Computed values

Task: estimate the r2SCAN + SOC result for Cs2WBr2F4 [I4/mmm] (remark: may be wrong, to judge by measurements).
Answer: MAE per unit volume -18.4 MJ/m³ and magnetic anisotropy energy (MAE) -26 meV per magnetic atom